Calculated properties

Task: estimate the rev-vdW-DF2 result for Mo2WSSe5 [Cm].
Answer: unit-cell volume 362.2 Å³ and number of atoms in the cell 18

Task: estimate the DFT-PBEsol result for Mo2Rh3Ag3 [Amm2].
Answer: unit-cell volume 239.7 Å³ and number of atoms in the cell 16

Q: What does DFT-HSE06 give for Mg8ZnN6 [C222]?
A: The unit-cell volume is 372.9 Å³ and the number of atoms in the cell is 30.

Task: estimate the DFT (LDA) result for rocksalt SnAs [Fm-3m].
Answer: unit-cell volume 181.6 Å³ and number of formula units Z 4

Task: estimate the DFT-r2SCAN result for the indium aluminum antimonide InAl3Sb4 [P-43m].
Answer: unit-cell volume 246.1 Å³ and number of formula units Z 1

Q: What does DFT-r2SCAN give for the cesium calcium hydride Cs4Ca3H10 [I4/mmm]?
A: The unit-cell volume is 716.0 Å³ and the number of atoms in the cell is 34.

Task: estimate the r2SCAN+U result for the copper chloride CuCl2 [I-42d].
Answer: unit-cell volume (Z = 4) 296.0 Å³ and volume per atom 24.67 Å³

Task: estimate the r2SCAN+SOC result for the tungsten niobium germanide WNbGe2 [P-6m2].
Answer: unit-cell volume (Z = 1) 65.77 Å³

Task: estimate the DFT-r2SCAN result for Rb2ZrF6 [P-3m1].
Answer: unit-cell volume (9 atoms) 155.1 Å³

Task: estimate the DFT-HSE06 result for the calcium lead oxide Ca2PbO4 [I4/mmm].
Answer: unit-cell volume 210.5 Å³ and number of atoms in the cell 14

Q: What does r2SCAN+rVV10 give for the potassium dysprosium uranium sulfide K3Dy3US8 [R-3m]?
A: The unit-cell volume (hexagonal axes) is 1224 Å³ and the number of atoms in the cell is 45.

Task: estimate the SevenNet-l3i5 (machine-learned potential) result for Bi5SbNi6 [R32].
Answer: unit-cell volume (hexagonal axes, Z = 3) 697.3 Å³ and volume per atom 19.37 Å³